DFT results

At the r2SCAN+rVV10 level, Hf5Si3(10-10) (P63/mcm)/ZrSiS(001) (P4/nmm) shows a work of separation (WoS) of 2.48 J/m^2, a minimum atom–atom distance between film and substrate of 2.43 angstrom and a Φ(Hf5Si3) − Φ(ZrSiS) of -0.90 eV. At the r²SCAN level, NaZn(CO3)(OH) (space group Pc) shows an electronic dielectric constant of 2.58, a lattice contribution to the permittivity ε_latt of 5.03, an optical refractive index of 1.61, a n_max − n_min of 0.105, a sub-bandgap reflectance of 0.054 and an electronic contribution to the polarizability of 6.90 Å³ per formula unit. At the r²SCAN level, BiIn2O5 (space group C2/c) shows a density ρ of 7.61 g/cm³, an E_compound − E_competing phases of 107 meV per atom, an E_coh of 4.10 eV/atom and a total density of states (TDOS) at EF of 0.32 per eV per atom. At the r2SCAN with HSE06 band edges level, Al on Be's site in MgBeO2 (space group Pna21) (in the growth that favours it most) (remark: further charges may be stable) shows a formation energy in the +1 charge state with the Fermi level at the valence band maximum of -4.41 eV. According to HSE06, LiEuBO3 (space group C2/m) has a calculated Eg (direct) of 1.97 eV. According to r2SCAN+U shifted to the HSE06 gap, Ca2Fe3LaO8 (space group Pmc21) has a n (E ∥ a, λ = 589 nm) of 2.19, a n (E ∥ b, λ = 589 nm) of 2.18 and an index of refraction for c-polarized light (589 nm) of 2.17. At the r²SCAN level, FO17Pr5Se3Si2 (space group P-1) shows a n(O 2p) per atom summed over filled states of 4.9, a normalized first moment of the occupied O 2p projected density of states about the VBM of -2.31 eV, a n(F 2p) per atom summed over filled states of 5.5 and a normalized first moment of the occupied F 2p projected density of states about the VBM of -3.88 eV. At the r2SCAN with HSE06 band edges level, a substitutional N impurity at the O site in LaO9Ta3 (space group Pnma) (site 8d at 0.03 0.03 0.16) shows a luminescence band width at 300 K for capture of an electron by the defect with charge 0 of 0.68 eV. At the r2SCAN+SOC level, HfInPd2 (space group P4/mmm) (-0.75% uniaxial strain along [100]) shows a volume of 18 Å3/atom. According to r2SCAN+rVV10, a-SiO2-GeO2-CaO (molar ratio 57:29:14) (remark: a learned potential made the glass) has a mean Born effective charge of calcium of 2.35 e, a mean Born effective charge of germanium of 3.25 e, a mean Born effective charge of oxygen of -1.67 e and a mean Born effective charge of silicon of 3.18 e. According to r²SCAN, La6Pt3Ru (space group P21/c) has a mean atoms-in-molecules (AIM) basin volume for La of 26.2 Å3, a mean atoms-in-molecules (AIM) basin volume for Ru of 31.2 Å3 and a mean atoms-in-molecules (AIM) basin volume for Pt of 36.3 Å3. At the r²SCAN level, Ba2Ga3MnPt4 (space group P-4m2) shows a Fermi-level DOS projected onto Ba 5d orbitals (per eV per Ba atom) of 0.40, a Fermi-level DOS projected onto Mn 3d orbitals (per eV per Mn atom) of 0.21, a Fermi-level DOS projected onto Pt 5d orbitals (per eV per Pt atom) of 0.27, a Fermi-level DOS projected onto Ga 4s orbitals (per eV per Ga atom) of 0.081 and a Fermi-level DOS projected onto Ga 4p orbitals (per eV per Ga atom) of 0.47. According to r2SCAN+rVV10, Ca2Cl6NaRb (space group R3) has a mh* (ab plane) of 4.8 m_0 and a c-axis hole effective mass of 7.5 m_0. At the r2SCAN + SOC level, InSb2Se (space group C2/m) (remark: The undoped crystal's own electrons and holes change the coefficient by 10 μV/K or more up to 10¹⁹ per cm³ at 300 K, up to 10²⁰ at 600 K and up to 10²⁰ at 900 K, and the second set's often at heavier doping and lower temperature too. Those values hang on the overlap, and on giving electrons and holes the same relaxation time. r2SCAN can close a real gap. HSE06 gives these bands a gap of 0.17 eV) shows an intrinsic S at T = 300 K along the principal axis with the smallest σ of 8 uV/K, an intrinsic S at T = 600 K along the principal axis with the smallest σ of -14 uV/K and an intrinsic S at T = 900 K along the principal axis with the smallest σ of -15 uV/K. At the r²SCAN level, Ge3Ir4RhY2 (space group P-4m2) shows a real part of the dielectric function at 633 nm of 0.41 and an imaginary relative permittivity (2nk) at 633 nm of 20. According to r2SCAN and HSE06, AgBa3Nb2O9 (space group C2/m) has an ε(0) of 66.